Simulation summary

PBEsol run on hexagonal CaZnIn (P-62m) finished: conventional cell volume = 208.7 Å³, number of formula units Z = 3, volume per atom = 23.19 Å³
r²SCAN run on tetragonal Pd3Al (I4/mmm) finished: conventional cell volume (8 atoms) = 116.8 Å³
rVV10 run on triclinic C5H6N2O5 (P-1) finished: conventional cell volume (Z = 2) = 328.1 Å³
PBE run on tetragonal Th5Sn3 (I4/mcm) finished: conventional cell volume = 980.8 Å³, number of formula units Z = 4